1. SrBi2Al2O7 in R32, at a temperature of 300 K: r2SCAN ω at 50% κph accumulation (100 nm grains) 55 cm-1
2. Mg2ZnN2 in C2/m, at a temperature of 600 K: r2SCAN ω at 50% κph accumulation (100 nm grains) 86 cm-1, ω at 90% κph accumulation (100 nm grains) 407 cm-1
3. SrCa2BiN in P4/mmm, at 600 K: r2SCAN+rVV10 ω at 50% κph accumulation (100 nm grains) 95 cm-1, ω at 90% κph accumulation (100 nm grains) 294 cm-1
4. CaTi2SnO6 in Amm2, at 600 K: r2SCAN ω at 50% κph accumulation (100 nm grains) 84 cm-1, ω at 90% κph accumulation (100 nm grains) 523 cm-1
5. SrCa2F6 in I4/mmm, at a temperature of 600 K: r2SCAN ω at 50% κph accumulation (100 nm grains) 99 cm-1, ω at 90% κph accumulation (100 nm grains) 257 cm-1
6. NdScO3 in Pnma, at a temperature of 300 K: r2SCAN ω at 50% κph accumulation (100 nm grains) 70 cm-1, ω at 90% κph accumulation (100 nm grains) 292 cm-1
7. Ba3MgGeN4 in Pnna, at 300 K: r2SCAN ω at 50% κph accumulation (100 nm grains) 58 cm-1, ω at 90% κph accumulation (100 nm grains) 364 cm-1
8. LiSrAs in Pnma, at a temperature of 600 K: r2SCAN ω at 50% κph accumulation (100 nm grains) 62 cm-1, ω at 90% κph accumulation (100 nm grains) 120 cm-1